DFT results

CaFeVP₄O₁₄ [#1] was studied in r2SCAN+U, where its Curie Weiss temperature equals -15 K.
Within r2SCAN+rVV10, SnMoSe4 [C2/m] is found to have a density of 5.978 g/cm³, a mean distance to the nearest neighbour of 2.571 Å, a lattice constant a of 12.38 Å, a β of the conventional cell of 100.2 ° and a mean distance from the Mo site to its 6 nearest neighbours of 2.555 Å.
CmIBr₂ [#12] was studied in r2SCAN+rVV10, where its energy above hull equals 41 meV/atom, its cohesive energy equals 3.98 eV/atom, its density equals 5.65 g/cm³, its net moment equals 0.00 μB per formula unit and its formation energy with spin-orbit coupling equals -1.817 eV/atom.
Within HSE06, a neutral H interstitial defect (Hᵢ) in CrCdF₆ [#148] (supercell of 32 atoms) (remark: doubtful) is found to have a theoretical widest gap near the Fermi level of 1.607 eV.